DFT results

With DFT (LDA), we obtain for MgZn2O3 [No. 119] (biaxial ε_∥ = +2%, (100) plane) an energy difference ΔE with respect to the unstrained lattice of 6.821 meV atom⁻¹ and an avg. in-plane stress (+ = tension) of 4.630 GPa.

With PET-OMAD-S (machine-learned potential), we obtain for rock-salt MgO (biaxial ε_∥ = +2%, (111) plane) an energy difference ΔE with respect to the unstrained lattice of 8.817 meV atom⁻¹ and an avg. in-plane stress (+ = tension) of 7.188 GPa.

Calculations on zinc-blende BP [F-43m] (+1.5% biaxial strain in the (001) plane) with r2SCAN+D3(BJ)-ATM yield an energy difference ΔE with respect to the unstrained lattice of 6.483 meV atom⁻¹ and an avg. in-plane stress (+ = tension) of 5.841 GPa.

With DFT (PBEsol), we obtain for ordered Hf0.5Zr0.5O2 [No. 7] (biaxial ε_∥ = -2%, (100) plane) an energy difference ΔE with respect to the unstrained lattice of 10.82 meV atom⁻¹ and an avg. in-plane stress (+ = tension) of -7.433 GPa.

Calculations on B2 PdCu (biaxial ε_∥ = +3%, (110) plane) with PET-OMAD-S (machine-learned potential) yield an energy difference ΔE with respect to the unstrained lattice of 19.00 meV atom⁻¹ and an avg. in-plane stress (+ = tension) of 7.267 GPa.

Calculations on GaAlO3 [No. 160] (biaxial ε_∥ = -1%, (0001) plane) with PET-OMat-S+D3(BJ) (machine-learned potential) yield an energy difference ΔE with respect to the unstrained lattice of 2.481 meV atom⁻¹ and an avg. in-plane stress (+ = tension) of -3.877 GPa.

With PBE+D3(BJ), we obtain for Bi8Te9 [R-3m] (+1.5% biaxial strain in the (0001) plane) an energy difference ΔE with respect to the unstrained lattice of 2.882 meV atom⁻¹ and an avg. in-plane stress (+ = tension) of 0.906 GPa.

With PET-MAD-S 1.6 (machine-learned potential), we obtain for Cu3Au-type Pt3Sn (biaxial ε_∥ = +2%, (001) plane) an energy difference ΔE with respect to the unstrained lattice of 5.416 meV atom⁻¹ and an avg. in-plane stress (+ = tension) of 2.682 GPa.

With PET-OMat-S (machine-learned potential), we obtain for rock-salt PbTe (+1.5% biaxial strain in (001), no Poisson relaxation) an energy difference ΔE with respect to the unstrained lattice of 4.875 meV atom⁻¹ and an avg. in-plane stress (+ = tension) of 1.408 GPa.

With PET-MAD-S 1.6+D3(BJ) (machine-learned potential), we obtain for rock-salt SrS (under uniaxial strain of -1.2% in the [111] direction) an energy difference ΔE with respect to the unstrained lattice of 0.951 meV atom⁻¹ and a uniaxial stress (tension positive) of -0.876 GPa.

Calculations on ordered Mg0.75Zn0.25O [No. 221] (shear strain of +1.5% between the [001] and [110] directions) with DFT (PBE) yield an energy difference ΔE with respect to the unstrained lattice of 0.882 meV atom⁻¹ and a shear component of the stress tensor of 1.892 GPa.

Calculations on zinc-blende CdSe (under uniaxial strain of -0.8% in the [001] direction) with MACE-MPA-0 (machine-learned potential) yield an energy difference ΔE with respect to the unstrained lattice of 0.113 meV atom⁻¹ and a uniaxial stress (tension positive) of -0.147 GPa.

Calculations on lonsdaleite Si (under uniaxial strain of +0.5% in the [11-20] direction) with MACE-MPA-0 (machine-learned potential) yield an energy difference ΔE with respect to the unstrained lattice of 0.218 meV atom⁻¹ and a uniaxial stress (tension positive) of 0.677 GPa.

Calculations on tetragonal BaCu2S2 (biaxial ε_∥ = +3%, (001) plane) with DFT (PBEsol) yield an energy difference ΔE with respect to the unstrained lattice of 10.72 meV atom⁻¹.

Calculations on Ta2TiVC4 [No. 12] (under uniaxial strain of +2.4% in the [010] direction) with PET-OMAD-S (machine-learned potential) yield an energy difference ΔE with respect to the unstrained lattice of 6.498 meV atom⁻¹ and a uniaxial stress (tension positive) of 8.801 GPa.

With DFT (PBEsol), we obtain for ScAlO3 [No. 8] (+1.5% biaxial strain in (100), no Poisson relaxation) an energy difference ΔE with respect to the unstrained lattice of 4.794 meV atom⁻¹ and an avg. in-plane stress (+ = tension) of 4.927 GPa.

With WC, we obtain for galena (PbS) [Fm-3m] (+3% biaxial strain in the (111) plane, other dimensions held) an energy difference ΔE with respect to the unstrained lattice of 18.52 meV atom⁻¹ and an avg. in-plane stress (+ = tension) of 3.578 GPa.

Calculations on ZB InP (+2% uniaxial deformation along [111], cell otherwise fixed) with LAK yield an energy difference ΔE with respect to the unstrained lattice of 3.653 meV atom⁻¹ and a uniaxial stress (tension positive) of 2.299 GPa.

With PBE+D3(BJ), we obtain for antifluorite Rb2S (biaxial ε_∥ = -1.6%, (001) plane) an energy difference ΔE with respect to the unstrained lattice of 2.229 meV atom⁻¹ and an avg. in-plane stress (+ = tension) of -0.560 GPa.

Calculations on D022-TiGa3 (+1% biaxial strain in (001), no Poisson relaxation) with SevenNet-l3i5 (machine-learned potential) yield an energy difference ΔE with respect to the unstrained lattice of 2.596 meV atom⁻¹ and an avg. in-plane stress (+ = tension) of 2.541 GPa.

Calculations on La2RuCuSb4 [No. 115] (biaxial ε_∥ = +1%, (100) plane) with MACE-MPA-0 (machine-learned potential) yield an energy difference ΔE with respect to the unstrained lattice of 1.359 meV atom⁻¹ and an avg. in-plane stress (+ = tension) of 0.849 GPa.

With PET-OMAD-S (machine-learned potential), we obtain for ZrMoN2 [No. 164] (-4.5% biaxial strain in (0001), no Poisson relaxation) an energy difference ΔE with respect to the unstrained lattice of 90.79 meV atom⁻¹ and an avg. in-plane stress (+ = tension) of -33.86 GPa.

With PET-OMat-S (machine-learned potential), we obtain for Ti2Mo2CN [No. 44] (biaxial ε_∥ = -1.6%, (100) plane) an energy difference ΔE with respect to the unstrained lattice of 8.514 meV atom⁻¹ and an avg. in-plane stress (+ = tension) of -6.927 GPa.

With DFT (r2SCAN), we obtain for NaTl-type LiAl (under uniaxial strain of -1.5% in the [111] direction) an energy difference ΔE with respect to the unstrained lattice of 1.444 meV atom⁻¹ and a uniaxial stress (tension positive) of -2.056 GPa.

With TPSS, we obtain for MgBe2N2 [P-3m1] (-0.5% uniaxial strain along [0001]) an energy difference ΔE with respect to the unstrained lattice of 0.257 meV atom⁻¹ and a uniaxial stress (tension positive) of -1.945 GPa.

Calculations on ordered GaP0.5Sb0.5 [No. 160] (biaxial ε_∥ = -2%, (0001) plane) with PET-MAD-S 1.6 (machine-learned potential) yield an energy difference ΔE with respect to the unstrained lattice of 8.079 meV atom⁻¹ and an avg. in-plane stress (+ = tension) of -2.743 GPa.

Calculations on ceria (CeO2) [No. 225] (+2.25% biaxial strain in (001), no Poisson relaxation) with PET-OMat-S+D3(BJ) (machine-learned potential) yield an energy difference ΔE with respect to the unstrained lattice of 17.73 meV atom⁻¹ and an avg. in-plane stress (+ = tension) of 9.005 GPa.

With Vashishta (force field), we obtain for β-cristobalite SiO2 [I-42d] (+1% biaxial strain in the (001) plane) an energy difference ΔE with respect to the unstrained lattice of 0.361 meV atom⁻¹ and an avg. in-plane stress (+ = tension) of 0.396 GPa.

With PET-OMat-S (machine-learned potential), we obtain for HfTa3NbC5 [No. 44] (+1.5% biaxial strain in (001), no Poisson relaxation) an energy difference ΔE with respect to the unstrained lattice of 10.74 meV atom⁻¹ and an avg. in-plane stress (+ = tension) of 9.701 GPa.

With WC, we obtain for BeZnSe2 [No. 160] (+1.5% biaxial strain in (0001), no Poisson relaxation) an energy difference ΔE with respect to the unstrained lattice of 4.013 meV atom⁻¹ and an avg. in-plane stress (+ = tension) of 2.384 GPa.

With SevenNet-l3i5 (machine-learned potential), we obtain for IrO2 [No. 136] (biaxial ε_∥ = +0.8%, (001) plane) an energy difference ΔE with respect to the unstrained lattice of 1.558 meV atom⁻¹ and an avg. in-plane stress (+ = tension) of 2.802 GPa.

Calculations on cubic KTaO3 (biaxial ε_∥ = -3.6%, (001) plane) with PET-OMAD-S (machine-learned potential) yield an energy difference ΔE with respect to the unstrained lattice of 55.80 meV atom⁻¹ and an avg. in-plane stress (+ = tension) of -21.54 GPa.